Calculated properties

Formula; Symmetry; Theory; Remark; Result; experimental value
O5SiW; C2/c, monoclinic; DFT (r2SCAN); with most of the surface rearranged; "elongation of the Wulff shape 1.88; particle flatness (Wulff model) 1.33; relative area of the most exposed facet family in the Wulff construction 66 %; weighted surface energy γ̄ (Wulff shape) 0.67 J m⁻²; E_f of a 5 nm nanoparticle -2.476 eV per atom; equilibrium crystal shape (ECS) sphericity Ψ 0.80"; -
InSc2Sn3; I4_1/amd, tetragonal; DFT (r2SCAN); -; "elongation of the Wulff shape 1; particle flatness (Wulff model) 1.2; relative area of the most exposed facet family in the Wulff construction 27 %; weighted surface energy γ̄ (Wulff shape) 0.87 J m⁻²; E_f of a 5 nm nanoparticle -0.327 eV per atom; equilibrium crystal shape (ECS) sphericity Ψ 0.95"; -
Cu2LaRh3; P6/mmm, hexagonal; r2SCAN+rVV10; -; "elongation of the Wulff shape 1.06; particle flatness (Wulff model) 1; weighted surface energy γ̄ (Wulff shape) 2.073 J m⁻²; E_f of a 5 nm nanoparticle -0.078 eV per atom; equilibrium crystal shape (ECS) sphericity Ψ 0.98"; -
CSbTi3; Cmcm, orthorhombic; DFT (r2SCAN); -; "elongation of the Wulff shape 1.25; particle flatness (Wulff model) 1.189; relative area of the most exposed facet family in the Wulff construction 41 %; weighted surface energy γ̄ (Wulff shape) 1.61 J m⁻²; E_f of a 5 nm nanoparticle -0.573 eV per atom; equilibrium crystal shape (ECS) sphericity Ψ 0.91"; -
C2I5Y4; C2/m, monoclinic; r2SCAN+rVV10; -; "elongation of the Wulff shape 1.82; particle flatness (Wulff model) 1.191; relative area of the most exposed facet family in the Wulff construction 40 %; weighted surface energy γ̄ (Wulff shape) 0.32 J m⁻²; E_f of a 5 nm nanoparticle -1.179 eV per atom; equilibrium crystal shape (ECS) sphericity Ψ 0.81"; -
Ga2NV3; P4_132, cubic; r2SCAN+rVV10; -; "elongation of the Wulff shape 1; particle flatness (Wulff model) 1; weighted surface energy γ̄ (Wulff shape) 2.25 J m⁻²; E_f of a 5 nm nanoparticle -0.533 eV per atom; equilibrium crystal shape (ECS) sphericity Ψ 0.98"; -
AsLaO3; P2_1/m, monoclinic; r2SCAN+rVV10; -; "elongation of the Wulff shape 1.13; particle flatness (Wulff model) 1.22; relative area of the most exposed facet family in the Wulff construction 41 %; weighted surface energy γ̄ (Wulff shape) 0.736 J m⁻²; E_f of a 5 nm nanoparticle -2.637 eV per atom; equilibrium crystal shape (ECS) sphericity Ψ 0.88"; -
FeRh3O8; Immm; DFT (r2SCAN); -; "elongation of the Wulff shape 1.14; particle flatness (Wulff model) 1.12; relative area of the most exposed facet family in the Wulff construction 40 %; weighted surface energy γ̄ (Wulff shape) 1.37 J m⁻²; E_f of a 5 nm nanoparticle -0.934 eV per atom; equilibrium crystal shape (ECS) sphericity Ψ 0.90"; -
Co5HgY12; Immm, orthorhombic; DFT (r2SCAN); -; "elongation of the Wulff shape 1; particle flatness (Wulff model) 1.1; relative area of the most exposed facet family in the Wulff construction 17 %; weighted surface energy γ̄ (Wulff shape) 1.128 J m⁻²; E_f of a 5 nm nanoparticle 0.075 eV per atom; equilibrium crystal shape (ECS) sphericity Ψ 0.96"; -
rock-salt ZrC; Fm-3m; DFT (r2SCAN); -; "elongation of the Wulff shape 1; particle flatness (Wulff model) 1; relative area of the most exposed facet family in the Wulff construction 100 %; weighted surface energy γ̄ (Wulff shape) 1.71 J m⁻²; E_f of a 5 nm nanoparticle -0.794 eV per atom; equilibrium crystal shape (ECS) sphericity Ψ 0.81"; mean surface energy = 0.9 J/m²
AlFeGa; Pmmm, orthorhombic; DFT (r2SCAN); -; "elongation of the Wulff shape 1.01; particle flatness (Wulff model) 1.01; weighted surface energy γ̄ (Wulff shape) 1.59 J m⁻²; E_f of a 5 nm nanoparticle 0.023 eV per atom; equilibrium crystal shape (ECS) sphericity Ψ 0.94"; -
Cu2HfIn; Fm-3m; DFT (r2SCAN); -; "elongation of the Wulff shape 1; particle flatness (Wulff model) 1; weighted surface energy γ̄ (Wulff shape) 1.632 J m⁻²; E_f of a 5 nm nanoparticle -0.010 eV per atom; equilibrium crystal shape (ECS) sphericity Ψ 0.97"; -
HfN3Sc2; P-3m1, trigonal; DFT (r2SCAN); -; "elongation of the Wulff shape 1; particle flatness (Wulff model) 1; relative area of the most exposed facet family in the Wulff construction 100 %; weighted surface energy γ̄ (Wulff shape) 1.522 J m⁻²; E_f of a 5 nm nanoparticle -1.989 eV per atom; equilibrium crystal shape (ECS) sphericity Ψ 0.81"; -